DFT results

- Pt3Ge (P4/mbm): DFT-r2SCAN total spin moment 0.00 μB/formula unit
- ErOCl (P4/nmm): PBEsol+SOC (remark: another spin order may be lower) magnetic moment per formula unit 2.87 μB
- Cu2Ba3S2F4 (Cmmm): DFT-r2SCAN net moment 0.00 μB/formula unit
- TiSi2-type Al2Ru: DFT-r2SCAN magnetic moment 0.00 μB/formula unit
- CoPd3PtNi4 (Fmm2): DFT-PBEsol (remark: another spin order may be lower) net magnetic moment 6.23 μB per formula unit
- Fe2Te3 (R-3): AM05 (remark: another spin order may be lower) total magnetic moment per formula unit 2.25 μB
- AlCuMgLi (I-4m2): DFT-r2SCAN total magnetic moment 0.00 μB per formula unit
- V2FeP2O10 (P21/c): PBE+U (remark: other calculations of this phase find no net moment) magnetic moment 6.0 μB/formula unit
- InBiBa2O6 (I4/mmm): DFT-r2SCAN magnetic moment per formula unit 0.00 μB
- VAlMgO4 (Imma): DFT-r2SCAN net magnetic moment per f.u. 0.00 Bohr magnetons
- HfVS3Se (P3m1): r²SCAN+rVV10+SOC (remark: another spin order may be lower) total magnetic moment per formula unit 1.03 μB
- GaAg3I4 (Cmcm): DFT-r2SCAN magnetic moment per formula unit 0.00 μB
- ReW4Si3 (I4/mcm): DFT-r2SCAN total spin moment 0.00 μB/formula unit
- SrMnPb2 (I4/mmm): DFT-PBE (remark: not the ground state) magnetic moment per formula unit 3.72 μB
- Pu4NpO10 (I4/m): DFT-r2SCAN magnetic moment 19.00 μB/formula unit
- TiTaO4 (I41md): AM05 (remark: other calculations of this phase find no net moment) magnetic moment 0.93 μB per formula unit
- Hf3H2S2 (I-4m2): DFT-r2SCAN total magnetic moment per formula unit 0.00 μB
- Mn5Ge3 (Im-3m): DFT-r2SCAN (remark: another spin order may be lower) total magnetic moment 17.70 μB per formula unit
- NaCsSiF6 (P4/nmm): DFT-r2SCAN total spin moment 0.00 μB/formula unit
- Cd3MgS4 (P-43m): r²SCAN+rVV10 total magnetic moment 0.00 μB per formula unit
- BPO4 (C2221): DFT-HSE06 magnetic moment 0.00 μB/formula unit
- InCdPt (P42/mmc): DFT-r2SCAN net moment per formula unit 0.00 μB
- L21 SnMnCo2: DFT-r2SCAN net magnetic moment 5.19 μB/formula unit
- Sc3AuO6 (P-1): DFT-r2SCAN net moment per formula unit 0.00 μB
- NiFe2 (I4/mmm): DFT-PBEsol magnetic moment 5.33 μB/formula unit
- Rb2SiOS2 (C2/m): HSEsol magnetic moment 0.00 μB per formula unit
- CoZrH3 (Cmcm): DFT-PBE (remark: other calculations of this phase find no net moment) total spin moment 0.76 μB/formula unit
- tetragonal WCaSr2O6: DFT-HSE06 total spin moment 0.00 μB/formula unit
- CrTiH4 (C2/m): DFT-r2SCAN magnetic moment per formula unit 0.00 μB
- Y2O3 (Fddd): DFT-r2SCAN total magnetic moment 0.00 μB per formula unit
- Ni4Co3 (I4/mmm): DFT-r2SCAN total magnetic moment 8.30 μB/formula unit
- Ti2O3F2 (C2): DFT-r2SCAN magnetic moment 0.00 μB per formula unit